DFT results

[DFT-r2SCAN] Ta2Te3 (C2/m): electron–phonon coupling constant λ = 0.49, percentage of the electron-phonon coupling constant λ from the three lowest branches = 23 %, superconducting T_c = 0.56 K, anisotropic T_c = 0.68 K, Tc (McMillan) = 0.66 K, Tc (Allen-Dynes) = 0.67 K
[DFT-r2SCAN] NiScSi3 (#65): electron–phonon coupling constant λ = 0.44, percentage of the electron-phonon coupling constant λ from the three lowest branches = 12 %, superconducting T_c = 0.78 K, anisotropic T_c = 1.3 K, Tc (McMillan) = 0.86 K, Tc (Allen-Dynes) = 0.87 K
[DFT-r2SCAN] ZnCu4Zr (#216): electron–phonon coupling constant λ = 0.12, percentage of the electron-phonon coupling constant λ from the three lowest branches = 21 %, superconducting T_c = 0.00 K, anisotropic T_c = 0.00 K, electronic specific heat coefficient γ including electron-phonon enhancement = 2.7 mJ/(K² mol of formula units), N(E_F) for both spins = 0.17 per eV per atom
[DFT-r2SCAN] SnCdLi2 (#225): electron–phonon coupling constant λ = 0.90, percentage of the electron-phonon coupling constant λ from the three lowest branches = 70 %, superconducting T_c = 3.0 K, anisotropic T_c = 3.2 K, Tc (McMillan) = 3.5 K, Tc (Allen-Dynes) = 3.7 K
[DFT-r2SCAN] antifluorite Rh2As: electron–phonon coupling constant λ = 0.16, percentage of the electron-phonon coupling constant λ from the three lowest branches = 58 %, superconducting T_c = 0.00 K, anisotropic T_c = 0.00 K, electronic specific heat coefficient γ including electron-phonon enhancement = 2.8 mJ/(K² mol of formula units), N(E_F) for both spins = 0.34 per eV per atom
[DFT-r2SCAN] B2 NiGa (Pm-3m): electron–phonon coupling constant λ = 0.48, percentage of the electron-phonon coupling constant λ from the three lowest branches = 84 %, superconducting T_c = 0.76 K, anisotropic T_c = 1.3 K, Tc (McMillan) = 0.87 K, Tc (Allen-Dynes) = 0.89 K
[DFT-r2SCAN] ThRh2B2C (I4/mmm): electron–phonon coupling constant λ = 0.26, percentage of the electron-phonon coupling constant λ from the three lowest branches = 31 %, superconducting T_c = 0.00 K, anisotropic T_c = 0.00 K, electronic specific heat coefficient γ including electron-phonon enhancement = 3.2 mJ/(K² mol of formula units), N(E_F) for both spins = 0.18 per eV per atom